According to r2SCAN+rVV10, Ba$_2$Bi$_5$Sn$_4$ (C2/m) has an unscreened Drude plasma energy of 3.95 eV, a minimum unscreened plasma energy over polarizations of 3.05 eV, a first (lowest) plasmon energy of 11.15 eV, a LSPR quality factor −ε′/ε″ (λ = 633 nm) of 0.46, a solar absorptance at zero transmittance of 33 % and a fraction of daylight transmitted by a 10-nm-thick film of 22 %.

According to r2SCAN+rVV10, SeSr$_6$Te$_5$ (C2/m) (at 600 K) has a frequency at which the normalised accumulated lattice thermal conductivity for 100 nm crystallites reaches 50% of 55 1/cm and a frequency at which the normalised accumulated lattice thermal conductivity for 100 nm crystallites reaches 90% of 93 1/cm.

According to DFT (r2SCAN), Al$_6$BFe$_{10}$ (P$\bar{3}$1m) has an Al local moment of -0.11 μB and a B local moment of -0.19 μB.

At the r2SCAN+rVV10 level, CaSe$_2$Sr (P4/nmm) shows a B/G ratio of 1.49, a longitudinal wave speed c$_L$ of 4.73 km/s, a speed of sound (transverse waves) of 2.82 km/s, a Debye velocity of 3.12 km/s, a Debye temperature of 305 K and a minimal lattice thermal conductivity (k$_{min}$) of 0.62 W m⁻¹ K⁻¹.

At the DFT-PBEsol level, B$_4$Cr$_2$InNb (Pmmm) (on the lattice of VCr2InB4) shows a near-Fermi-level density of states (DOS, window half-width ≈ 0.2 eV) of 0.448 states/eV per atom.

At the r2SCAN+rVV10 level, MgPa$_3$Rb$_3$S$_8$ (R$\bar{3}$m) shows a mean atoms-in-molecules (AIM) basin volume for Rb of 28.0 Å³, a mean atoms-in-molecules (AIM) basin volume for Mg of 6.1 Å³, a mean atoms-in-molecules (AIM) basin volume for Pa of 20.5 Å³ and a mean atoms-in-molecules (AIM) basin volume for S of 33.0 Å³.

According to DFT (r2SCAN), lacunar spinel GaV4Se8 (F-43m) has a Fermi-level density of states of 0.063 per eV per atom.

According to DFT (r2SCAN), berlinite-type gallium phosphate has a phonon free energy F$_{ph}$(50 K) of 94 meV atom⁻¹, a phonon free energy F$_{ph}$(100 K) of 92 meV atom⁻¹, a phonon free energy F$_{ph}$(200 K) of 84 meV atom⁻¹, a phonon free energy F$_{ph}$(298 K) of 69 meV atom⁻¹, a phonon free energy F$_{ph}$(600 K) of -5 meV atom⁻¹ and a phonon free energy F$_{ph}$(1000 K) of -155 meV atom⁻¹.

At the HSE06 + spin-orbit coupling level, valence-band holes in phosphorus pentoxide (P$_2$O$_5$) (Fdd2) (remark: The holes are so heavy that they may hop rather than move in bands, which the calculation assumes) shows a S (900 K, doping 1e+18 cm⁻³) of 911 μV K⁻¹, a S (900 K, doping 1e+19 cm⁻³) of 712 μV K⁻¹, a S (900 K, doping 1e+20 cm⁻³) of 514 μV K⁻¹ and a S (900 K, doping 1e+21 cm⁻³) of 317 μV K⁻¹.

At the r2SCAN+U level, As$_2$CoO$_4$ (P4$_2$/m) (at 600 K) shows a 3rd-order/2nd-order force ratio in percent for thermal displacements with classical statistics of 22, a four-phonon percentage of the total scattering rate of heat-carrying phonons of 21 and a coherence contribution to lattice thermal conductivity in percent of 20.

According to r2SCAN with HSE06 band edges, largely disordered BaMo in contact with amorphous ZrO$_2$ (remark: a learned potential made the glass; doubtful) has a hole barrier height of 4.367 eV.

According to DFT (r2SCAN), WMoFeB2 (Imm2) has a Fermi-level density of states of 0.39 per eV per atom.

At the DFT (r2SCAN) level, Ba$_3$Ga$_2$O$_8$Ti (P$\bar{3}$m1) shows a number of electrons in occupied 3d states per Ti atom of 2.0, a centroid of the occupied Ti 3d PDOS (E$_{VBM}$ = 0) of -3.33 eV, a number of electrons in occupied 2p states per O atom of 5.1 and a centroid of the occupied O 2p PDOS (E$_{VBM}$ = 0) of -1.94 eV.

According to DFT (r2SCAN), antifluorite dirhodium phosphide (remark: without LO-TO splitting) has a highest optical phonon frequency at Γ of 325 1/cm.

According to DFT (r2SCAN), ScHfPSe (R3m) has an imaginary dielectric function ε$_2$ (interband only) at 0.5 eV of 79, an imaginary dielectric function ε$_2$ (interband only) at 0.75 eV of 46, an imaginary dielectric function ε$_2$ (interband only) at 1 eV of 32, an imaginary dielectric function ε$_2$ (interband only) at 1.25 eV of 22, an imaginary dielectric function ε$_2$ (interband only) at 1.5 eV of 17 and an imaginary dielectric function ε$_2$ (interband only) at 2 eV of 9.9.

According to DFT (r2SCAN), chalcopyrite AlGaN$_2$ has a number of electrons in occupied 4s states per Ga atom of 0.7, a centroid of the occupied Ga 4s PDOS (E$_{VBM}$ = 0) of -6.88 eV, a number of electrons in occupied 4p states per Ga atom of 0.9, a centroid of the occupied Ga 4p PDOS (E$_{VBM}$ = 0) of -2.86 eV, a number of electrons in occupied 3p states per Al atom of 0.8 and a centroid of the occupied Al 3p PDOS (E$_{VBM}$ = 0) of -3.00 eV.